Calculated properties

Compound; Space group; Theory; Result
Zn2Mn3O8; P6_3mc; r2SCAN+U; cell volume V (Z = 2) 264.9 Å³
Ru2Co2NiSi10; R3m; GGA-PBE; "unit cell volume (hexagonal axes) 621.7 Å³; number of formula units Z 3"